Computed values

## tetragonal AsB2N (P-4m2, tetragonal)
SG4 results
unit cell volume: 37.46 Å³
number of formula units Z: 1
volume per atom: 9.365 Å³

## monoclinic LiRbSe3Sn (P21/m, monoclinic)
r²SCAN+rVV10 results
unit cell volume (12 atoms): 326.8 Å³

## pyrite-type tin dioxide (Pa-3, cubic)
rigid-ion Morse (force field) results
unit cell volume (Z = 4): 133.3 Å³

## orthorhombic AuTi5 (Cmmm, orthorhombic)
PET-MAD-S 1.6 (machine-learned potential) results
unit cell volume: 203.8 Å³
number of atoms in the cell: 12

## L10-ordered GaMn
DFT-PBEsol results
unit cell volume: 25.52 Å³
number of atoms in the cell: 2
volume per atom: 12.76 Å³

## P2SSe2 (C2/m)
rVV10 results
unit cell volume: 456.1 Å³
number of formula units Z: 4

## rhombohedral Mg5S4Se (R3m, rhombohedral)
r²SCANh results
unit cell volume (hexagonal axes, 30 atoms): 543.6 Å³

## monoclinic LaLuS8Ta2 (Cm, monoclinic)
PET-OMat-S (machine-learned potential) results
unit cell volume (Z = 2): 573.3 Å³

## rhombohedral RhW4 (R-3m, rhombohedral)
DFT-r2SCAN results
unit cell volume (hexagonal axes, Z = 3): 234.2 Å³

## hexagonal Ba4Nb2O9 (P63/m, hexagonal)
DFT-r2SCAN results
unit cell volume (Z = 2): 531.3 Å³

## Cd3S2Se (Cc)
PET-MAD-S 1.6 (machine-learned potential) results
unit cell volume: 634.7 Å³
number of atoms in the cell: 24

## monoclinic CdCu2GeS2Te2 (C2, monoclinic)
DFT-r2SCAN results
unit cell volume (16 atoms): 382.4 Å³
volume per atom: 23.90 Å³

## rhombohedral Bi2GePo4 (R-3m, rhombohedral)
r²SCAN+rVV10 results
unit cell volume (hexagonal axes): 716.9 Å³
number of atoms in the cell: 21

## rock-salt SnS (Fm-3m)
PET-OMAD-S (machine-learned potential) results
unit cell volume: 189.1 Å³
number of formula units Z: 4
volume per atom: 23.63 Å³

## monoclinic C16H6S6 (C2/c, monoclinic)
r²SCAN+rVV10 results
unit cell volume (112 atoms): 1392 Å³

## orthorhombic Nb2P4TaW (Fmm2, orthorhombic)
DFT-PBEsol results
unit cell volume (32 atoms): 485.6 Å³